First-principles data

## Pd2Ba3As2 (Immm, No. 71)
r²SCAN+rVV10 results
permittivity at 633 nm (ε1): 11
permittivity at 633 nm (ε2): 11

## AuNi3Hf2 (P4mm, No. 99)
r²SCAN results
permittivity at 633 nm (ε1): 10
permittivity at 633 nm (ε2): 12

## BaCa2Si2 (P21/m)
r²SCAN results
permittivity at 633 nm (ε1): 13
permittivity at 633 nm (ε2): 13

## Zn8AuPd3 (C2/m, No. 12)
r²SCAN results
permittivity at 633 nm (ε1): -6.6
permittivity at 633 nm (ε2): 9.3

## TaPdTe5 (Cmcm)
r²SCAN+rVV10 results
permittivity at 633 nm (ε1): 0.94
permittivity at 633 nm (ε2): 15

## Sn3Ga2Y3 (Cmcm, No. 63)
r²SCAN results
permittivity at 633 nm (ε1): 0.36
permittivity at 633 nm (ε2): 26

## Rh3AgZn4 (P4/mmm)
r²SCAN results
permittivity at 633 nm (ε1): -4.9
permittivity at 633 nm (ε2): 18

## Ir6WSc (P4/mmm, No. 123)
r²SCAN results
permittivity at 633 nm (ε1): 18
permittivity at 633 nm (ε2): 37